Task: estimate the r²SCAN result for YScMg2Au4 (R-3m).
Answer: interband contribution to ε2 at 0.5 eV 102, interband contribution to ε2 at 0.75 eV 37, interband contribution to ε2 at 1 eV 18, interband contribution to ε2 at 1.25 eV 11, interband contribution to ε2 at 1.5 eV 7.3 and interband contribution to ε2 at 2 eV 5.6

Task: estimate the r²SCAN result for KNaPrNbO5 (P4/nmm, No. 129).
Answer: mean on-site force constant Φii of K 28 N/m, mean on-site force constant Φii of Na 75 N/m, mean on-site force constant Φii of Pr 195 N/m, mean on-site force constant Φii of Nb 633 N/m and mean on-site force constant Φii of O 191 N/m

Task: estimate the r²SCAN + spin-orbit coupling result for Ba2Cu2TeSF2 (P4mm).
Answer: intrinsic Seebeck coefficient at 900 K with DOS scattering -723 uV/K

Task: estimate the r²SCAN+rVV10 result for MgHgCd2Te4 (001) (I-42m, No. 121).
Answer: E_surf 0.5 J/m2

Q: What does r²SCAN give for Pd4Zn (R-3m, No. 166)?
A: The bulk modulus K is 171 GPa.

Q: What does mTASK give for InB3N4 (Amm2, No. 38) (-0.75% (010) biaxial strain)?
A: The effective mass of electrons is 0.40 m₀.

Q: What does r²SCAN give for Ba4LaTa3O12 (Im-3m, No. 229)?
A: The real dielectric function ε1(633 nm) is 1.0 and the imaginary relative permittivity (2nk) at 633 nm is 0.62.

Task: estimate the r²SCAN+rVV10 result for RbNaCe2S4 (Imma).
Answer: magnetization M 0.2 μB per atom